Calculated properties

r2SCAN meta-GGA run on Mg5RhAu2 in Pbam finished: width of hyperbolic range = 0.00 eV, mean interband ε2 from 800 to 2500 nm = 57